LDA predicts that trigonal TiPtS$_4$ (space group P$\bar{3}$m1, trigonal) has a volume of the unit cell (Z = 1) of 104.5 Å³. HSE06 predicts that MgZn5SSe5 (space group Pm) has a volume of the unit cell of 276.5 Å³ and a number of atoms in the cell of 12. HSE06 predicts that trigonal LaPtBiO$_6$ (space group P312, trigonal) has a volume of the unit cell (Z = 1) of 130.2 Å³. r2SCAN gives CuInSeS (space group Cc) a volume of the unit cell of 365.1 Å³ and a number of formula units Z of 4. LAK gives hexagonal Ti$_4$PbSn (space group P$\bar{6}$m2, hexagonal) a volume of the unit cell (Z = 1) of 115.5 Å³. revTPSS predicts that cubic Li$_2$AgIn (space group F$\bar{4}$3m, cubic) has a volume of the unit cell of 271.2 Å³ and a number of formula units Z of 4. PBEsol predicts that orthorhombic AgPtCuAl$_5$ (space group Cmcm, orthorhombic) has a volume of the unit cell (Z = 4) of 479.3 Å³. PBEsol gives hexagonal La$_2$O$_3$ (space group P$\bar{3}$m1, trigonal) a volume of the unit cell of 79.81 Å³ and a number of atoms in the cell of 5. PET-MAD-S 1.6+D3(BJ) (machine-learned potential) gives hexagonal BiSeBr (space group P6$_3$mc, hexagonal) a volume of the unit cell of 188.4 Å³ and a number of formula units Z of 2. r²SCAN+D3(BJ) predicts that triclinic K$_2$In$_2$I$_5$Br (space group P1, triclinic) has a volume of the unit cell of 420.0 Å³, a number of formula units Z of 1 and a volume per atom of 42.00 Å³. r2SCAN gives rhombohedral Y$_2$Mn$_5$Co$_{12}$ (space group R$\bar{3}$m, rhombohedral) a volume of the unit cell (hexagonal axes) of 768.9 Å³, a number of formula units Z of 3 and a volume per atom of 13.49 Å³. r²SCAN+rVV10 gives RbMgPO4 (space group Pna21) a volume of the unit cell of 434.8 Å³ and a number of atoms in the cell of 28.